DFT-r2SCAN predicts that a neutral Se vacancy in chalcopyrite CuGaSe2 (space group I-42d) (Se-rich) has a defect formation enthalpy ΔH_f of 2.89 eV.